HSE run on Bi4Cu3La3 [I-43d, cubic] finished: M_tot = 0.00 μB per formula unit
AM05 run on Ca2NiN2 [I4/mmm] finished: M_tot = 0.00 μB per formula unit
r²SCAN run on CaCoPH [P4/nmm] (remark: the magnetic order is undecided) finished: M_tot = 0.45 μB per formula unit
r²SCAN run on CuBaTe2 [P4/nmm, tetragonal] finished: M_tot = 0.00 μB per formula unit
r2SCAN+rVV10 run on chalcopyrite InGaP2 [I-42d] finished: M_tot = 0.00 μB per formula unit
r2SCAN+rVV10 run on Rb2Gd2Te3S [P3m1] finished: M_tot = 0.00 μB per formula unit
r2SCAN+rVV10 run on alpha-GaAgO2 finished: M_tot = 0.00 μB per formula unit
DFT-LDA run on Pd3Ni3Si2P [P-62m, hexagonal] finished: M_tot = 0.00 μB per formula unit
HSE06+D3(BJ) run on VMgI4 [P2/m, monoclinic] (remark: another spin order may be lower) finished: M_tot = 3.0 μB per formula unit
HSE run on PtNi5 [P-3m1] (remark: another spin order may be lower) finished: M_tot = 4.56 μB per formula unit
GGA-PBE run on AuRb [P63/mmc, hexagonal] finished: M_tot = 0.00 μB per formula unit
r²SCAN run on Zn2Sn2As3P [C2] finished: M_tot = 0.00 μB per formula unit
HSE run on CuAl2-type FeGe2 (remark: in its own antiferromagnetic order) finished: M_tot = 0.00 μB per formula unit
DFT-LDA run on Fe2PtMnNi4 [P4/mmm] (remark: another spin order may be lower) finished: M_tot = 9.24 μB per formula unit
HSEsol run on BaCu2ThTe4 [Cm] finished: M_tot = 0.00 μB per formula unit
rMS-RPBEl run on TiRb2Cl5 [P4/mmm, tetragonal] (remark: another spin order may be lower) finished: M_tot = 1.00 μB per formula unit
GGA-PBEsol run on InRuBa2O6 [Fm-3m, cubic] (remark: not the ground state) finished: M_tot = 3.0 μB per formula unit
r²SCAN run on Cu2SiS3 [Imm2, orthorhombic] finished: M_tot = 0.00 μB per formula unit
r2SCAN+rVV10 run on CdPbTl2Se4 [I-42m, tetragonal] finished: M_tot = 0.00 μB per formula unit
r2SCAN+D4 run on ULiO3F [Pnma, orthorhombic] finished: M_tot = 0.00 μB per formula unit
DFT-LDA run on Co5Mn3 [Pmm2, orthorhombic] (remark: another spin order may be lower) finished: M_tot = 3.54 μB per formula unit
r²SCAN run on Pu2SrRb2O7 [I4/mmm, tetragonal] finished: M_tot = 0.00 μB per formula unit
r2SCAN+U run on U2KO6 [P42/mmc, tetragonal] (remark: the magnetic order is undecided) finished: M_tot = 1.00 μB per formula unit
r²SCAN run on Fe2Al [P-3m1] finished: M_tot = 4.80 μB per formula unit
r2SCAN+rVV10 run on P20S3 [Pc, monoclinic] finished: M_tot = 0.00 μB per formula unit
r2SCAN+rVV10 run on HfZnN2 [P3m1, trigonal] finished: M_tot = 0.00 μB per formula unit
r²SCAN run on CuBa2Te3 [P1, triclinic] finished: M_tot = 0.00 μB per formula unit
HSE run on Na2CuP [Cmcm] finished: M_tot = 0.00 μB per formula unit
r²SCAN run on Cr5B4 [P4/m, tetragonal] finished: M_tot = 2.47 μB per formula unit
r²SCAN run on Nb5KO8 [P4/m, tetragonal] finished: M_tot = 0.00 μB per formula unit
r2SCAN+rVV10 run on NaLi2PH2 [P21/m] finished: M_tot = 0.00 μB per formula unit
r²SCAN run on In3Cu [P21/m, monoclinic] finished: M_tot = 0.00 μB per formula unit